First-principles data

Calculations on orthorhombic Pt5Ni [Cmmm, #65] with r²SCAN yield a lattice constant a of 3.878 Å, a lattice constant b of 11.66 Å, a lattice constant c of 3.895 Å, a density of 19.49 g/cm³ and a mean distance to the nearest neighbour of 2.705 Å. With r2SCAN+rVV10, we obtain for a-Al2O3-P2O5-SiO2 (18.2 mol% SiO2 and 10.9 mol% P2O5, balance Al2O3) (remark: a learned potential made the glass) a harmonic heat capacity (500 K) of 0.997 J/(g K) and a harmonic heat capacity (600 K) of 1.06 J/(g K).